Calculated properties

Gd₂CCl (space group R3̄m), (112̄0) face, 3.6 Å thick film | r2SCAN | surface ionization energy 3.0 eV
ordered Ga₀.₄Al₀.₆Sb (space group I4̄m2), (100) face, 8.7 Å thick film | r2SCAN | surface ionization energy 5.0 eV
ordered Ba₁.₅Ca₀.₅Sn (space group Ibam), (110) face, outermost layer half a plane of Ba, subsurface Ba, from the bulk band edges | HSE06 | surface ionization energy 2.1 eV
ZnGa₂VO₆ (zinc gallium vanadium oxide) (space group C2/c), (111̄) face, outermost layer ZnO, subsurface Ga, from the bulk band edges | r²SCAN+U | surface ionization energy 6.3 eV
Sr2ZnO3 (space group C2/c), (001) surface, 11.8 Å film | HSE12s | surface ionization energy 5.6 eV
AlP (aluminum phosphide) (space group P4₂/mnm), (001) face, 11.7 Å thick film | TASK | surface ionization energy 5.9 eV
ZnIn₄P₄S (space group R3m), (011̄20) face, outermost layer ZnIn₄P₄S, subsurface ZnIn₄P₄S, from the bulk band edges | HSE06 | surface ionization energy 5.4 eV
BiP₅ (bismuth phosphide) (space group P2₁/m), (100) face | r²SCAN+rVV10 | surface ionization energy 4.4 eV
Cu₃Mo₂O₉ (copper molybdenum oxide) (space group Pnma), (101) face | r2SCAN | surface ionization energy 6.7 eV
WSe2 (space group P-6m2), (0001) surface, ending in Se over W, Se, Se, W, Se and Se, from the bulk band edges | HSE06 | surface ionization energy 5.2 eV [observed: WSe2 (P63/mmc): surface ionisation energy = 5.3 eV ((0001) face, photoemission)]
LuAgTe₂ (lutetium silver telluride) (space group P3̄m1), (112̄0) face, 10.6 Å thick film | HSE12s | surface ionization energy 5.6 eV
ordered CdSe₀.₂₅S₀.₇₅ (space group R3m), (101̄16) face, outermost layer Cd₄SeS₃, subsurface Cd₄SeS₃, from the bulk band edges | r²SCAN+rVV10 | surface ionization energy 6.0 eV